Computed values

Formula; Symmetry; Functional; Result
CaPbPI; Pmm2; DFT-PBE; "conventional cell volume 167.9 Å³; number of formula units Z 1"
Sr4Ir3C5 (strontium iridium carbide); C2/m; DFT-r2SCAN; unit cell volume (Z = 2) 458.4 Å³